Calculated properties

zircon-type scandium phosphate by SevenNet-0+D3(BJ) (machine-learned potential) -> conventional cell volume 253.1 Å³, number of atoms in the cell 24
FeNi4 in I4/m by PBEsol -> volume of the conventional unit cell (Z = 2) 105.5 Å³
MgNbRuAl in F-43m, no. 216 by r2SCAN -> cell volume 247.7 Å³, number of atoms in the cell 16
Mg2AgGaSeO3 in Cm, no. 8 by PBEsol -> cell volume (Z = 2) 235.6 Å³, volume per atom 14.72 Å³
SrBa in Pm-3m by MACE-MPA-0 (machine-learned potential) -> volume of the conventional unit cell 116.7 Å³, number of formula units Z 1
NaPd2O3 in R-3m by MACE-MPA-0 (machine-learned potential) -> cell volume V (hexagonal axes) 547.6 Å³, number of formula units Z 6
PtInSi in F-43m, no. 216 by r2SCAN -> cell volume (12 atoms) 229.9 Å³
W3NiB3 in Cmcm, no. 63 by r2SCAN -> volume of the unit cell 287.6 Å³, number of atoms in the cell 28
Cu2HgSnSe2Te2 in Fmm2, no. 42 by SevenNet-0 (machine-learned potential) -> cell volume V (Z = 4) 910.5 Å³
C9H7NO2 in P2_1, no. 4 by r2SCAN+rVV10 -> cell volume 352.3 Å³, number of formula units Z 2
La8O8Te3Se in P4/mmm by r2SCAN -> unit-cell volume 440.4 Å³, number of formula units Z 1
YRhAl in Pnma, no. 62 by r2SCAN -> unit-cell volume 228.8 Å³, number of formula units Z 4, volume per atom 19.07 Å³
YZn3Al in I4mm, no. 107 by r2SCAN -> unit cell volume 180.6 Å³, number of atoms in the cell 10
CaZn2Ga2 in Fmmm by r2SCAN -> conventional cell volume 374.9 Å³, number of formula units Z 4
Nb2Rh2B3 in Cmc2_1, no. 36 by r2SCAN -> volume of the conventional unit cell (28 atoms) 318.6 Å³, volume per atom 11.38 Å³
CuSc3SiS7 in P6_3, no. 173 by r2SCAN -> volume of the conventional unit cell 439.2 Å³, number of atoms in the cell 24
SrAg2Sn2 in I4/mmm, no. 139 by r2SCAN -> volume of the unit cell (Z = 2) 256.6 Å³
CoFe2O2F4 in P42/mnm by r2SCAN -> unit-cell volume (Z = 2) 198.2 Å³
antifluorite Mg2Ge in Fm-3m by r2SCAN+D3 -> unit-cell volume 253.1 Å³, number of atoms in the cell 12
zinc-blende GaN in F-43m by r2SCAN -> unit cell volume (Z = 4) 91.56 Å³, volume per atom 11.44 Å³
Tl2Sc2UTe6 in C2/m, no. 12 by r2SCAN+rVV10 -> cell volume 759.4 Å³, number of atoms in the cell 22
CrBrCl in I41md by r2SCAN+U -> conventional cell volume 629.8 Å³, number of atoms in the cell 24, volume per atom 26.24 Å³
NbAl in Cmmm by LDA -> unit cell volume 64.12 Å³, number of atoms in the cell 4, volume per atom 16.03 Å³
Mg2CdSe3 in Cc, no. 9 by r2SCAN -> unit-cell volume (24 atoms) 650.2 Å³
LaPd2SbP in P4/nmm, no. 129 by PBEsol -> cell volume V 198.7 Å³, number of formula units Z 2
rubidium hexafluorotantalate in Fm-3m, no. 225 by PET-MAD-S 1.6 (machine-learned potential) -> conventional cell volume 838.3 Å³, number of formula units Z 4
LiSc in C2/m, no. 12 by PET-OMat-S (machine-learned potential) -> volume of the unit cell (8 atoms) 171.4 Å³, volume per atom 21.42 Å³
ZnNi9O10 in P-1, no. 2 by r2SCAN+U+rVV10 -> unit cell volume (Z = 1) 182.4 Å³
Ca2Bi in I4/mmm, no. 139 by PET-MAD-S 1.6 (machine-learned potential) -> unit cell volume 394.5 Å³, number of atoms in the cell 12
YNbN2 in R-3m, no. 166 by r2SCAN -> unit-cell volume (hexagonal axes, Z = 3) 147.2 Å³
Cs2FCl in R-3m, no. 166 by PBE+D3 -> unit cell volume (hexagonal axes) 432.4 Å³, number of atoms in the cell 12
B3 beryllium telluride by r2SCAN -> volume of the unit cell 181.1 Å³, number of formula units Z 4